Nb2Mn3Sn in R-3m, #166 | PBEsol | unit-cell volume (hexagonal axes) 261.8 Å³ | number of formula units Z 3 | volume per atom 14.54 Å³
Ba24In16GaP31 in P1, #1 | HSEsol | unit-cell volume 2118 Å³ | number of formula units Z 1
Ca3Co2Si4O14 in Cm, #8 | PBE+U | unit-cell volume 636.2 Å³ | number of formula units Z 2
pyrochlore Pt2In2O7 | r2SCAN | unit-cell volume (Z = 8) 998.8 Å³
Rb2RuONI5 in Pnma, #62 | r²SCAN+rVV10 | unit-cell volume 1358 Å³ | number of atoms in the cell 40
Au2ZnBi in P2_1/m, #11 | r2SCAN | unit-cell volume 163.0 Å³ | number of formula units Z 2 | volume per atom 20.38 Å³
SrZrF6 in Cmme | PET-MAD-S 1.6 (machine-learned potential) | unit-cell volume (32 atoms) 440.0 Å³
lutetium dicarbide (LuC2) in C2/c, #15 | PBEsol | unit-cell volume 149.3 Å³ | number of atoms in the cell 12
AlPS2Se2 in C2 | PET-OMat-S+D3(BJ) (machine-learned potential) | unit-cell volume 279.9 Å³ | number of atoms in the cell 12 | volume per atom 23.33 Å³
Li2Y5In9 in P4/nmm, #129 | r2SCAN | unit-cell volume 1570 Å³ | number of formula units Z 4
PtNi3SiGe3 in Pm, #6 | MACE-MPA-0 (machine-learned potential) | unit-cell volume (8 atoms) 112.9 Å³
Ac4SeS3Te2 in Cm, #8 | MACE-MPA-0+D3(BJ) (machine-learned potential) | unit-cell volume 638.3 Å³ | number of formula units Z 2 | volume per atom 31.92 Å³
Sc2CSb in P6_3/mmc, #194 | r²SCAN+SOC | unit-cell volume 144.0 Å³ | number of formula units Z 2 | volume per atom 18.00 Å³
diruthenium trisilicide (Ru2Si3) in I4/mmm, #139 | HSE06 | unit-cell volume 128.6 Å³ | number of formula units Z 2
lutetium oxide hydroxide (LuO(OH)) in P2_1/m, #11 | r2SCAN | unit-cell volume 82.64 Å³ | number of atoms in the cell 8
Mo2HfCN2 in I4/mmm, #139 | PBEsol | unit-cell volume 127.0 Å³ | number of formula units Z 2
rock-salt HfN in Fm-3m | r2SCAN | unit-cell volume (Z = 4) 92.64 Å³
Zn2HfO4 in C2/m | r²SCAN+rVV10 | unit-cell volume 173.7 Å³ | number of atoms in the cell 14
HfIr in Cmcm, #63 | r2SCAN | unit-cell volume (Z = 4) 141.5 Å³
tetragonal BIT | r²SCAN+rVV10 | unit-cell volume 470.4 Å³ | number of atoms in the cell 38
WSiO5 in P4/n, #85 | r2SCAN | unit-cell volume (Z = 2) 168.0 Å³
β-FeB in Pnma | LDA | unit-cell volume (Z = 4) 60.29 Å³
Cu3Co in P4/mmm | PBEsol | unit-cell volume 44.74 Å³ | number of formula units Z 1
RuIr2NiAl4 in Pmmm | PET-OMat-S (machine-learned potential) | unit-cell volume (Z = 1) 106.0 Å³ | volume per atom 13.25 Å³